DFT results

We ran DFT (r2SCAN) on RuO2 [P42/mnm] and found that its volume of the unit cell (6 atoms) is 62.56 Å³.
We ran SevenNet-l3i5 (machine-learned potential) on monoclinic NiP2 and found that its unit cell volume is 177.7 Å³ and its number of atoms in the cell is 12.
We ran PET-OMat-S (machine-learned potential) on NbVO4 [Cmmm] and found that its unit cell volume is 139.5 Å³ and its number of atoms in the cell is 12.
When In2TiSe3 [P2_1/m] is calculated with rev-vdW-DF2, the cell volume is 300.0 Å³ and the number of formula units Z is 2.
We ran DFT (LDA) on Mg2Cd3S3Se2 [R3m] and found that its volume of the unit cell (hexagonal axes) is 747.3 Å³ and its number of formula units Z is 3.
We ran DFT-PBEsol on ScV2N2I [P-6m2] and found that its conventional cell volume is 81.59 Å³ and its number of atoms in the cell is 6.
We ran r2SCAN-L on AgCuSn [P-6m2] and found that its unit cell volume is 56.18 Å³ and its number of formula units Z is 1.
We ran DFT (r2SCAN) on MnCuAl [P4/nmm] and found that its unit cell volume (6 atoms) is 70.48 Å³ and its volume per atom is 11.75 Å³.
When Mg2HgZnO4 [P4mm] is calculated with DFT (r2SCAN), the cell volume (8 atoms) is 90.16 Å³.
We ran PET-OMat-S (machine-learned potential) on TaNbN2 [Imm2] and found that its unit cell volume is 88.24 Å³ and its number of formula units Z is 2.
When Sr4Nb3O10 [I4/mmm] is calculated with DFT (r2SCAN), the unit-cell volume (Z = 2) is 467.5 Å³ and the volume per atom is 13.75 Å³.
We ran revPBE0 on KNa2Au3SbP [R3m] and found that its cell volume V (hexagonal axes, Z = 3) is 630.0 Å³.
We ran EAM (force field) on Ag5Au3 [Pmm2] and found that its cell volume V is 135.3 Å³, its number of formula units Z is 1 and its volume per atom is 16.92 Å³.
We ran DFT (r2SCAN) on NbTcO4 [Pbcn] and found that its unit cell volume (24 atoms) is 260.9 Å³.
We ran PET-OMat-S (machine-learned potential) on KAuO2 [Cmcm] and found that its volume of the conventional unit cell (Z = 4) is 329.6 Å³.
We ran r2SCAN+rVV10 on AuAsTe [C2/m] and found that its cell volume (12 atoms) is 288.1 Å³.
When ZrCoGa2 [Cmcm] is calculated with DFT (r2SCAN), the unit cell volume is 243.0 Å³ and the number of formula units Z is 4.
When Bi2InSbTe3Se3 [Cm] is calculated with PBE+D3(BJ), the unit cell volume is 598.1 Å³ and the number of atoms in the cell is 20.
We ran GFN1-xTB (tight binding) on wurtzite SiC and found that its unit cell volume is 45.27 Å³ and its number of atoms in the cell is 4.
We ran DFT-PBEsol on Ba3STe2 [I4/mmm] and found that its cell volume is 462.9 Å³ and its number of atoms in the cell is 12.
We ran DFT (r2SCAN) on Pd and found that its unit cell volume (4 atoms) is 59.73 Å³.
When ScCu4Zn [F-43m] is calculated with DFT-PBEsol, the cell volume (24 atoms) is 319.3 Å³ and the volume per atom is 13.30 Å³.
We ran DFT (r2SCAN) on CaIrO4 [P2_1/c] and found that its unit-cell volume (Z = 2) is 151.4 Å³ and its volume per atom is 12.62 Å³.
When TiNb3C4 [Pm-3m] is calculated with DFT (r2SCAN), the volume of the unit cell (8 atoms) is 88.00 Å³.